Compound & Space group & Functional & Ce(III) 5d level depth below E$_{C}$ (est.) [eV] \\
\hline
O$_{5}$Sc$_{2}$Sr$_{2}$ & C2/m & r2SCAN+U, at the ground state's structure & 0.52 \\
Li3YB2N4 & P-3m1 & PBEsol, at the ground state's structure & 0.60 \\